| compound | symmetry | theory | volume of the conventional unit cell (18 atoms) [Å³] | volume per atom [Å³] |
|---|---|---|---|---|
| Cs2ReCl2F4 | C2/m | r²SCAN+rVV10 | 402.8 | 22.38 |